orthorhombic Mo2C(010)/rhombohedral InGaZnO4(11-20) interface; r²SCAN+rVV10 (remark: this method failed a lab check: work of separation); work of separation 2.49 J/m²
Pmc21 AlInN2(100) [wurtzite (11-20)] on Imma MgB7(001); r²SCAN+rVV10; work of separation 3.40 J/m²; shortest nearest-neighbour distance across the interface 1.54 Å; potential step due to the interface dipole -0.770 eV
MAX-phase V2GaC(0001)/face-centered cubic Al(111) interface, fit 2; r²SCAN+rVV10; work of separation 4.96 J/m²; shortest nearest-neighbour distance across the interface 2.69 Å; interfacial contact potential 0.887 eV
trigonal Te(10-10)/t-HfO2(001) interface; r²SCAN+rVV10; work of separation 0.31 J/m²; shortest nearest-neighbour distance across the interface 3.00 Å